Simulation summary

PBE gives hexagonal HfZrWC (space group P-6m2, No. 187) a volume of the conventional unit cell of 132.1 Å³ and a number of formula units Z of 2.
optB86b-vdW gives hexagonal lutetium monoxide (space group P63/mmc, No. 194) a unit cell volume (Z = 2) of 52.02 Å³.